Simulation summary

PBEsol predicts that palladium nickel silicide (PdNi₃Si₂) (P4mm) has a room-temperature resistivity of 13.3 μΩ·cm.
PBEsol gives Zr3Au2In (P4/mmm) a room-temperature resistivity of 28.0 μΩ·cm.
PBEsol predicts that magnesium titanium nitride (Mg₃Ti₄N₇) (C2/m) has a room-temperature resistivity of 43.2 μΩ·cm.
r2SCAN predicts that intermetallic PtPd₅ (P-6m2) has a room-temperature resistivity of 20.2 μΩ·cm.